Calculated properties

Compound & Symmetry & Functional & Remark & Result \\
\hline
ZrTiSnTe6 & P3m1 & r2SCAN+D3(BJ) & - & cell volume 272.0 Å³; number of atoms in the cell 9 \\
barium platinate & Cmcm & DFT-PBEsol & - & volume of the unit cell 268.8 Å³; number of formula units Z 4; volume per atom 13.44 Å³ \\
chalcopyrite CuBSe₂ & - & DFT-r2SCAN & - & conventional cell volume 270.5 Å³; number of atoms in the cell 16 \\
ZnGaSnSb3 & C2221 & r2SCAN+rVV10 & - & cell volume (Z = 4) 724.1 Å³; volume per atom 30.17 Å³ \\
Cd4Se3S & R3m & DFT-r2SCAN & - & volume of the unit cell (hexagonal axes) 670.8 Å³; number of formula units Z 3; volume per atom 27.95 Å³ \\
Mg2GeO4 & Fd-3m & WC & - & cell volume V 569.6 Å³; number of formula units Z 8; volume per atom 10.17 Å³ \\
Ti3Ru & P4/mmm & OFR2 & - & unit-cell volume 62.20 Å³; number of atoms in the cell 4 \\
rock-salt ScP & Fm-3m & DFT-HSE06 & - & cell volume V 149.5 Å³; number of atoms in the cell 8; volume per atom 18.68 Å³ \\
Zn₃Mg₄O₇ & I4/mmm & DFT-PBEsol & - & unit cell volume 266.7 Å³; number of formula units Z 2 \\
GaPTe₃Se & P1 & DFT-HSE06 & - & volume of the unit cell (6 atoms) 194.6 Å³ \\
BaHSI & P6₃mc & DFT-r2SCAN & - & unit cell volume (8 atoms) 272.5 Å³ \\
Ni₃Zr₃Sb₄ & I4̄3d & DFT-HSE06 & - & unit cell volume (40 atoms) 740.4 Å³ \\
Hf4MnFe3 & P4/mmm & optPBE-vdW & - & cell volume V (8 atoms) 124.4 Å³; volume per atom 15.55 Å³ \\
CuNa₄Cl₅ & C2/m & DFT-r2SCAN & - & unit cell volume 447.6 Å³; number of formula units Z 2 \\
MgSrCs₂F₆ & P4/mmm & DFT-r2SCAN & - & unit cell volume 183.0 Å³; number of atoms in the cell 10 \\
RuAlLa & Imma & DFT-PBE & - & volume of the unit cell 242.3 Å³; number of atoms in the cell 12 \\
Sn₃Ge₇ & R3m & PET-OMAD-S (machine-learned potential) & - & cell volume (hexagonal axes) 788.2 Å³; number of formula units Z 3; volume per atom 26.27 Å³ \\
GaScN₂ & P4/mmm & SevenNet-0 (machine-learned potential) & - & cell volume V 43.05 Å³; number of formula units Z 1 \\
AlMn₃H & P4mm & DFT-r2SCAN & - & cell volume (Z = 1) 55.55 Å³ \\
bcc argon & Im3̄m & DFT (LDA) & - & unit cell volume 60.73 Å³; number of atoms in the cell 2 \\
Be₄HgS₅ & I4̄ & SevenNet-0 (machine-learned potential) & - & volume of the conventional unit cell 327.3 Å³; number of atoms in the cell 20; volume per atom 16.36 Å³ \\
In₃Lu₅ & P6₃/mcm & DFT-r2SCAN & - & conventional cell volume 429.3 Å³; number of formula units Z 2; volume per atom 26.83 Å³ \\
titanium monosulphide & P6̄m2 & DFT-HSE06 & - & cell volume V 28.85 Å³; number of formula units Z 1 \\
tetralithium diphosphate & P1̄ & DFT-r2SCAN & - & cell volume (Z = 2) 283.1 Å³; volume per atom 10.89 Å³ \\
Na₂MgHfP₂O₁₂S & Cc & PBE0 & - & unit cell volume (76 atoms) 1004 Å³ \\
indium monobromide & I4₁/amd & r2SCAN+rVV10 & - & unit cell volume 499.0 Å³; number of atoms in the cell 16 \\
aluminum fluoride oxide & Pnma & r2SCAN+rVV10 & - & cell volume V (Z = 4) 119.8 Å³ \\
SnCs₂GeBr₆ & P4/mmm & MACE-MPA-0 (machine-learned potential) & - & volume of the unit cell 763.8 Å³; number of formula units Z 2 \\
copper & - & DFT-PBE & - & volume of the unit cell 48.02 Å³; number of atoms in the cell 4 \\
BaSrZn₂SiSn & P3m1 & vdW-DF2 & - & volume of the unit cell 182.1 Å³; number of atoms in the cell 6 \\
Zn₁₈Mg₁₇CaSe₁₈S₁₈ & P3m1 & r2SCANh & - & cell volume 1652 Å³; number of atoms in the cell 72 \\
BiNSe₂F₆ & Cmmm & rev-vdW-DF2 & doubtful: two programs disagree under rev-vdW-DF2 & unit cell volume (Z = 2) 371.5 Å³ \\